Calculated properties

r2SCAN meta-GGA run on orthorhombic LaPd₅Sb₂ (No. 71) finished: unit cell volume = 320.3 Å³, number of formula units Z = 2
DFT (PBEsol) run on green phase BaYb₂CuO₅ finished: unit cell volume = 469.1 Å³, number of formula units Z = 4
r2SCAN meta-GGA run on monoclinic CaPb₂SnTe₃S (No. 6) finished: conventional cell volume = 258.1 Å³, number of atoms in the cell = 8, volume per atom = 32.26 Å³
DFT-LDA run on monoclinic AgInSTe (No. 9) finished: volume of the conventional unit cell (16 atoms) = 430.8 Å³, volume per atom = 26.93 Å³
DFT (PBE) run on orthorhombic ordered Cs₀.₅Rb₀.₅AuSe (No. 38) finished: unit cell volume = 452.7 Å³, number of atoms in the cell = 12
DFT (PBE) run on trigonal SnMgSeTe (No. 156) finished: volume of the unit cell (Z = 1) = 138.3 Å³
PET-OMat-S+D3(BJ) (machine-learned potential) run on rhombohedral antimony sulfide (Sb₂S₃) (No. 166) finished: cell volume (hexagonal axes, 15 atoms) = 357.9 Å³
GFN1-xTB (tight binding) run on Ga6N5P (P3m1) finished: volume of the conventional unit cell = 176.0 Å³, number of atoms in the cell = 12
DFT (PBEsol) run on orthorhombic iron platinum (FePt) (No. 44) finished: cell volume V = 214.9 Å³, number of atoms in the cell = 16
r2SCAN+rVV10 run on trigonal Bi₄Sb₂Se₉ (No. 164) finished: volume of the unit cell (Z = 1) = 426.0 Å³
r2SCAN+U run on triclinic MgV₅O₁₂ (No. 1) finished: conventional cell volume = 241.2 Å³, number of formula units Z = 1
GFN1-xTB (tight binding) run on orthorhombic W₂MoVS₈ (No. 25) finished: unit cell volume = 198.4 Å³, number of atoms in the cell = 12
r2SCAN+rVV10 run on rhombohedral Ni₃TiTe₅ (No. 166) finished: cell volume (hexagonal axes, 108 atoms) = 2391 Å³
r2SCAN+rVV10 run on CsBr4Cl (Pnma) finished: unit cell volume (Z = 4) = 854.4 Å³, volume per atom = 35.60 Å³
PBE+D3 run on tungsten (W) finished: volume of the unit cell = 31.54 Å³, number of atoms in the cell = 2
DFT (PBEsol) run on trigonal Hf₂ZrCN₂ (No. 156) finished: cell volume = 70.90 Å³, number of atoms in the cell = 6
PET-MAD-S 1.6 (machine-learned potential) run on rhombohedral RbYSTe (No. 160) finished: unit cell volume (hexagonal axes) = 384.5 Å³, number of formula units Z = 3
r2SCAN meta-GGA run on ZrRuAs (P-62m) finished: unit cell volume = 147.7 Å³, number of atoms in the cell = 9
vdW-DF3-opt2 run on monoclinic ZnB₁₂O₁₄(OH)₁₀ (No. 14) finished: volume of the unit cell (Z = 2) = 831.0 Å³
DFT (PBEsol) run on tetragonal Co₃PtNi₂ (No. 141) finished: volume of the conventional unit cell (Z = 4) = 270.8 Å³, volume per atom = 11.28 Å³
r2SCAN meta-GGA run on orthorhombic In₂STe₂ (No. 44) finished: volume of the conventional unit cell = 340.2 Å³, number of atoms in the cell = 10
r2SCAN meta-GGA run on KNbO3 (P4mm) finished: unit-cell volume = 64.89 Å³, number of atoms in the cell = 5
r2SCAN meta-GGA run on tetragonal Y₅SiS₄ (No. 87) finished: unit cell volume (20 atoms) = 440.0 Å³
DFT-LDA run on hexagonal LiCuS (No. 194) finished: cell volume V (Z = 2) = 82.66 Å³
r2SCAN meta-GGA run on LiSr5Si2Bi (Imm2) finished: unit cell volume = 673.7 Å³, number of atoms in the cell = 18, volume per atom = 37.43 Å³
PET-OMAD-S (machine-learned potential) run on orthorhombic KCNSe (No. 57) finished: cell volume V (16 atoms) = 354.0 Å³, volume per atom = 22.13 Å³
r2SCAN meta-GGA run on tetragonal NaRhGe (No. 139) finished: unit cell volume = 233.5 Å³, number of formula units Z = 4
r2SCAN meta-GGA run on orthorhombic NaHf₂N₃ (No. 36) finished: conventional cell volume (Z = 4) = 378.5 Å³
r2SCAN meta-GGA run on Sr2CaMgCl8 (Pmmm) finished: volume of the conventional unit cell (Z = 1) = 350.6 Å³
r2SCAN meta-GGA run on Zr2CuSi2PSe (P4/nmm) finished: volume of the unit cell (Z = 2) = 235.8 Å³, volume per atom = 16.84 Å³
DFT (PBEsol) run on rhombohedral YCu₃S₃ (No. 148) finished: cell volume (hexagonal axes) = 707.2 Å³, number of atoms in the cell = 42
PET-MAD-S 1.6 (machine-learned potential) run on orthorhombic bismuth trifluoride (BiF₃) (No. 63) finished: unit cell volume (16 atoms) = 216.2 Å³, volume per atom = 13.51 Å³